Formula  Symmetry  Case  Theory  Result
Mg in the Pt matrix (T = 600 K)  -  -  r²SCAN  free energy of segregation to grain boundaries 0.039 eV; segregation energy at the deepest site -0.188 eV; volume added per dissolved atom -0.526 Å³
yttrium molybdate  P$\bar{4}$2$_1$m, #113  F on the O site (F$_\text{O}$), Wyck. 8f, x/a = 0.04, y/b = 0.81, z/c = 0.1  HSE  transition level above valence band (+1/0) 4.12 eV; transition level below conduction band (+1/0) 0.91 eV
strontium nitride iodide  P6$_3$/mmc, #194  -  r²SCAN+rVV10  nearest neighbours (Sr–N) 2.65 Å; nearest neighbours (Sr–I) 3.43 Å
Mg$_3$Zn$_3$Te$_4$Se$_2$  P$\bar{4}$m2, #115  interstitial H atom (H$_\text{i}$)  the study of a defect (r²SCAN, against HSE06's band edges)  defect's formation energy in mid-gap, under the growth that favours it 1.50 eV
CoBi$_3$  P$\bar{3}$m1, #164  double counting: fixed, bands: r2scan, kelvin: 600  r²SCAN+DMFT at 600 K with a fixed double counting  magnetic ions' share of the states at the poorer edge of the gap by DMFT, taken as 0 if there is no gap or a wide band sets it 0.00 %
dirhodium trioxide(II)  -  (010) surface, O termination above 2 O  r²SCAN  outer atoms move out from slab middle (O) -0.11 Å
Sm$_2$(CN$_2$)$_3$  C2/m, #12  -  r²SCAN  mean on site force constant (Sm) 195 N/m; mean on site force constant (C) 881 N/m; mean on site force constant (N) 503 N/m
YSc$_2$RhAl$_3$Si$_2$  Amm2, #38  -  r²SCAN  shear modulus 83.9 GPa; Young's modulus 202 GPa; Poisson ratio 0.20; density 4.36 g/cm³; hydrostatic bulk modulus 113 GPa; universal anisotropy index 0.20